{"formula": "monoclinic magnesium cadmium iodide Mg2CdI6", "sg": "C2/m, No. 12", "case": "at 8 GPa", "xc": "HSE06+D3", "longest Mg–neighbour distance in the first coordination sphere [Å]": 2.802, "volumetric change [%]": -22.72}